We ran BLYP on FeCo2Ni intermetallic [I4/mmm, tetragonal] (remark: another spin order may be lower) and found that its magnetic moment is 6.70 μB per formula unit.
We ran LAK on Cs2CuCl4 (caesium tetrachlorocuprate) [Pnma, orthorhombic] (remark: in its own antiferromagnetic order) and found that its magnetic moment is 0.00 μB per formula unit.